Calculated properties

## LiRu₈N in #156
DFT (r2SCAN) results
formation energy: -0.01 eV per atom

## C₁₀H₁₂Br₆N₄O in #43
r²SCAN+rVV10 results
formation energy: -0.18 eV per atom

## SrHN in #62
r²SCAN+D3(BJ) results
formation energy: -0.88 eV per atom

## Mg₂MnCl₆ in #12, FM ordering
DFT (r2SCAN) results
remark: doubtful: it includes the strain energy of another functional's geometry
formation energy: -1.97 eV per atom

## Y₅Pd₄Ge₆ in #71
DFT (r2SCAN) results
formation energy: -1.00 eV per atom

## TaMo₂C₂ in #166
hybrid DFT (HSE06) results
formation energy: -0.31 eV per atom

## Zr35Ti36OsAl36 in R-3m, no spin
DFT (r2SCAN) results
formation energy: -0.36 eV per atom

## FrHBr₂ in #15
r²SCAN+rVV10 results
formation energy: -1.11 eV per atom